Simulation summary

Crystal; Space group; Theory; Result
KOsAlH6; P312, no. 149; r²SCAN; conventional cell volume (Z = 1) 103.4 Å³
Sc3S4; I4/mmm, no. 139; r2SCAN+rVV10; "conventional cell volume 272.7 Å³; number of atoms in the cell 14"